Crystal; Space group; System; Functional; Result
orthorhombic Lu2ZrO5; Cmcm; oxygen-site fluorine (F_{O}), site 8f at 0 0.05 0.62, in the growth that favours it most; r2SCAN with HSE06 band edges; "ΔEf(q = +1) with the Fermi energy at the VBM -3.87 eV; ΔEf(q = 0) with the Fermi energy at the VBM 0.94 eV; ΔEf(q = -1) with the Fermi energy at the VBM 6.49 eV"
tetragonal La3V2N6; I4/mmm; -; DFT-r2SCAN; "rms atomic displacement of lanthanum per Cartesian direction at 0 K 0.032 Å; rms atomic displacement of vanadium per Cartesian direction at 0 K 0.037 Å; rms atomic displacement of nitrogen per Cartesian direction at 0 K 0.057 Å"